Calculations on TiZrAs₂Se₂ (space group C2/c, monoclinic) with PET-OMAD-S (machine-learned potential) yield a unit cell volume of 450.0 Å³, a number of atoms in the cell of 24 and a volume per atom of 18.75 Å³.